Computed values

KMg4As3 (R-3m)
functional: r²SCAN+rVV10
E_form: -0.79 eV/atom